First-principles data

CuPt-ordered In0.5Ga0.5P (No. 160)
functional: r²SCAN with spin–orbit coupling
undoped conductivity over relaxation time (600 K): 0.00012 ×10¹⁸ per Ω m s
undoped conductivity over relaxation time (900 K): 0.0072 ×10¹⁸ per Ω m s

LaAsO4 (No. 88), F-for-O substitution, in the growth limit that most favours this defect
functional: r²SCAN with HSE06 band edges
formation energy with Fermi level at valence band top (charge +1): -1.90 eV
formation energy with Fermi level at valence band top (charge 0): 1.75 eV
formation energy with Fermi level at valence band top (charge -1): 4.94 eV

zinc-blende AlP (F-43m)
functional: r2SCAN
energy above hull: 0.0 meV/atom
cohesive energy: 4.23 eV/atom
density: 2.34 g/cm³
experiment: cohesive energy 4.21 eV per atom (atomisation enthalpy), density 2.4 g/cm³ (cubic, 300 K)

La2Rh2Al (No. 15)
functional: r2SCAN
field gradient Vzz (Al): -1.69 ×10²¹ V/m²
field gradient's asymmetry (Al): 0.42
quadrupole coupling size (Al): 5.97 MHz
highest NQR line (Al): 1.74 MHz

KSb (P21/c)
functional: r2SCAN
shear modulus: 8 GPa
Young's modulus: 20 GPa

RhCo2Ni3Al6 (No. 38), Ga-for-Co substitution (site 2 of 2), site fraction 1/4
functional: SevenNet-0 (machine-learned potential)
substitution energy: 1.61 eV

ZnBi (No. 194)
functional: r²SCAN+rVV10
wavelength (dip in reflectance): 600 nm
reflectance (dip in reflectance): 68 %

K3Fe2Br8 (No. 2)
functional: r²SCAN+U+rVV10
mean Bader basin volume (K): 23.2 Å³
mean Bader basin volume (Fe): 13.1 Å³
mean Bader basin volume (Br): 41.6 Å³